Computed values

Compound  Space group  Case  Functional  Remark  Result
Ba2PtAgN  P4/mmm  -  DFT-PBEsol  -  lowest zone-center optical phonon frequency (negative if imaginary) 33.78 cm⁻¹
Zn2Cu  P4/nmm  (001) biaxial strain, ε = -3.6%  DFT-r2SCAN  -  lowest zone-center optical phonon frequency (negative if imaginary) 74.61 cm⁻¹
TiPdNiGa  F-43m  -  HSE12s  -  lowest zone-center optical phonon frequency (negative if imaginary) 80.06 cm⁻¹
BaPO3  C2/m  -  DFT-PBEsol  doubtful: it relaxed to a cell whose proportions differ from the given one's by over 8%  lowest zone-center optical phonon frequency (negative if imaginary) -413.6 cm⁻¹
stannite Ag2CdSnS4  -  -  DFT-PBEsol  -  lowest zone-center optical phonon frequency (negative if imaginary) 36.15 cm⁻¹; lattice thermal conductivity (κxx + κyy + κzz)/3 at 300 K 1.259 W/mK; phonon thermal conductivity κph in the plane normal to c at 300 K 1.357 W/mK; c-axis phonon thermal conductivity κph at T = 300 K 1.062 W/mK; average κL at 300 K (isotopically pure) 1.265 W/mK
ZrCu2Hg  Fm-3m  lattice fixed to that of ZrCu2Zn  HSE12  -  lowest zone-center optical phonon frequency (negative if imaginary) 151.0 cm⁻¹
LaNi2SbC  Cmcm  -  DFT-PBEsol  -  lowest zone-center optical phonon frequency (negative if imaginary) 67.24 cm⁻¹
RbLiZnO2  P3m1  -  MACE-MPA-0 (machine-learned potential)  -  lowest zone-center optical phonon frequency (negative if imaginary) 75.63 cm⁻¹
TiRhAl2  P4mm  -  DFT-r2SCAN  -  lowest zone-center optical phonon frequency (negative if imaginary) 178.3 cm⁻¹
GeH3Cl  Cmc21  at 4.5 GPa  PET-OMat-S+D3(BJ) (machine-learned potential)  -  lowest zone-center optical phonon frequency (negative if imaginary) 56.30 cm⁻¹
ZrFeRhGa  F-43m  -  BLYP  -  lowest zone-center optical phonon frequency (negative if imaginary) 161.7 cm⁻¹
Mo2WB6  R-3m  -  HISS  -  lowest zone-center optical phonon frequency (negative if imaginary) 121.6 cm⁻¹
In6P5N  C222  -  DFT-PBEsol  -  lowest zone-center optical phonon frequency (negative if imaginary) 57.64 cm⁻¹
VPd2Al  Fm-3m  -  DFT-HSE06  not the ground state  lowest zone-center optical phonon frequency (negative if imaginary) 107.5 cm⁻¹
Hg7SeTe6  R3m  -  DFT-r2SCAN  metallic, and in good metals electrons carry most of the heat; the lattice part leaves out scattering by electrons, so may be too high  lowest zone-center optical phonon frequency (negative if imaginary) 12.79 cm⁻¹; lattice thermal conductivity (κxx + κyy + κzz)/3 at 300 K 0.680 W/mK; phonon thermal conductivity κph in the plane normal to c at 300 K 0.629 W/mK; c-axis phonon thermal conductivity κph at T = 300 K 0.784 W/mK; average κL at 300 K (isotopically pure) 0.681 W/mK
NbPtGa  P-62m  -  PET-OMAD-S (machine-learned potential)  -  lowest zone-center optical phonon frequency (negative if imaginary) 84.98 cm⁻¹